[PET-MAD-S 1.6+D3(BJ) (machine-learned potential)] cesium rubidium cadmium phosphide CsRbCd2P2 (space group P4mm, no. 99): lowest optical phonon at the zone centre (negative if imaginary) = 66.19 cm⁻¹
[hybrid DFT (HSE06)] indium aluminum phosphide In3AlP4 (space group I-42m, no. 121), in the In3AlAs4 lattice: lowest optical phonon at the zone centre (negative if imaginary) = 83.65 cm⁻¹
[BLYP] lanthanum silver silicide La2AgSi (space group Fm-3m, no. 225): lowest optical phonon at the zone centre (negative if imaginary) = 66.74 cm⁻¹
[DFT (PBEsol)] ZnCN2 (space group I-42d, no. 122), at 4 gigapascals: lowest optical phonon at the zone centre (negative if imaginary) = 48.44 cm⁻¹
[DFT (PBEsol)] Ga4Al2N4SbP (space group Cm), +1.5% biaxial strain in the (100) plane: lowest optical phonon at the zone centre (negative if imaginary) = 88.12 cm⁻¹
[hybrid DFT (HSE06)] Nb-Mo-Ir compound Nb2MoIr (space group Fm-3m, no. 225): lowest optical phonon at the zone centre (negative if imaginary) = 140.1 cm⁻¹
[r2SCAN+rVV10] Sn2Cd3SeTe4 (space group R-3m, no. 166), in the Sn2Ge3SeTe4 lattice: lowest optical phonon at the zone centre (negative if imaginary) = 31.18 cm⁻¹
[PET-OMAD-S (machine-learned potential)] zirconium tungsten carbide ZrW2C3 (space group Immm, no. 71): lowest optical phonon at the zone centre (negative if imaginary) = 37.79 cm⁻¹
[PET-OMAD-S (machine-learned potential)] zinc zirconium nitride Zn2ZrN2 (space group P-3m1, no. 164): lowest optical phonon at the zone centre (negative if imaginary) = 32.17 cm⁻¹
[DFT (PBEsol)] In3AlAs3Sb (space group Pmm2, no. 25): lowest optical phonon at the zone centre (negative if imaginary) = 38.79 cm⁻¹
[HISS] Ni3Pd (space group Pm-3m), on the lattice of Ni3Fe: lowest optical phonon at the zone centre (negative if imaginary) = 193.7 cm⁻¹
[PET-OMat-S (machine-learned potential)] aluminum phosphide AlP (space group P42/mnm, no. 136): lowest optical phonon at the zone centre (negative if imaginary) = 51.08 cm⁻¹
[HSE12s] Hf2PdAl3 (space group R-3m): lowest optical phonon at the zone centre (negative if imaginary) = 112.2 cm⁻¹
[vdW-DF-cx] strontium tin sulfide SrSnS3 (space group C2/m, no. 12): lowest optical phonon at the zone centre (negative if imaginary) = -58.67 cm⁻¹
[hybrid DFT (HSE06)] Ta-Rh-Zn compound TaRh2Zn (space group I4/mmm, no. 139): lowest optical phonon at the zone centre (negative if imaginary) = 133.1 cm⁻¹
[PET-MAD-S 1.6+D3(BJ) (machine-learned potential)] Mg2Cd3S3Se2 (space group R3m, no. 160), -1.5% (0001) biaxial strain: lowest optical phonon at the zone centre (negative if imaginary) = 25.09 cm⁻¹